Simulation summary

| Formula | Space group | Theory | Formation energy [eV/atom] |
|---|---|---|---|
| CuPt11O16 (copper platinum oxide) | P-42m, #111 | r2SCAN | -0.57 |
| CaPrCoO4 (calcium praseodymium cobalt oxide) | I4mm, #107 | r2SCAN+U | -2.69 |
| Ta4RuC3 (tantalum ruthenium carbide) | R-3m, #166 | r2SCAN | -0.58 |
| RbMgAs (rubidium magnesium arsenide) | P4/nmm, #129 | PBE | -0.66 |